* UOsB4 in Cmmm: DFT-PBEsol cell volume per atom 9.9 Å3/atom
* CeNi9Si2 in #141: DFT (r2SCAN) Ce 5d PDOS per atom integrated over occupied states 2.7, band center ε_5d − E_F of occupied Ce states -3.02 eV, Ce 4f PDOS per atom integrated over occupied states 1.0, band center ε_4f − E_F of occupied Ce states -1.13 eV, Ni 3d PDOS per atom integrated over occupied states 8.9, band center ε_3d − E_F of occupied Ni states -2.11 eV
* HfNb6P4 in #187: DFT (LDA) DOS within ~0.4 eV of E_F 0.739 states/eV per atom
* Sr2Pd4InSi3 in #115: DFT (r2SCAN) incompressibility 99 GPa
* La2BiInO7 in Imma, at 600 K: DFT (r2SCAN) 3rd-order/2nd-order force ratio in percent for thermal displacements with classical statistics 22, 4ph percentage of the scattering rate of heat-carrying modes 13, 100 × κ_C/(κ_P + κ_C) 21
* HfSeS in #156: HSE06 with spin-orbit coupling HSE06 direct–fundamental gap difference including SOC 0.94 eV, HSE06 band gap reduction due to spin-orbit coupling 0.15 eV
* D019 Fe3Ga in P63/mmc: DFT-PBEsol resistivity at 300 K with current parallel to a 46 μΩ cm, resistivity parallel to c at 300 K 28 μΩ cm
* Cs3Rb2NpO6 in #12: r2SCAN shifted to the HSE06 gap + SOC refractive index n along [100] at λ = 589 nm 1.86, index of refraction along b at a wavelength of 589 nm 1.87, refractive index at 589 nm normal to the ab plane 1.90
* Cs5KI6 in #12: r2SCAN+rVV10 energy above the convex hull 41 meV/atom, atomization energy per atom 2.87 eV/atom, density ρ 3.74 g/cc, E_form (SOC) -1.730 eV/atom
* Nowotny–Juza LiMgAs: evGW0 calculated VBM–CBM gap 2.61 eV
* ScSe2 in #12: r2SCAN0 calculated VBM–CBM gap 1.79 eV
* CoAlCl6 in #15: SCAN+rVV10 (remark: doubtful) hole conductivity effective mass (directional harmonic mean) 2.898 m0
* Sc3AsN in #63: DFT (r2SCAN) formation energy -1.50 eV/atom
* AlB2-type MgB2: DFT (r2SCAN) lowest optical-branch frequency at the BZ center (negative for an imaginary mode) 340.9 cm⁻¹
* ScAg2Zn in #119: DFT (r2SCAN) absorption cross section per unit volume of a small sphere in water from 400 to 700 nm 25 μm²/μm³, absorption cross section per unit volume of a small sphere in water from 700 to 1350 nm 5.2 μm²/μm³
* Zn2SiO4 in #164: SOGGA calculated VBM–CBM gap 2.33 eV [experiment: Zn2SiO4 (willemite, R-3): band gap = 5.4 eV]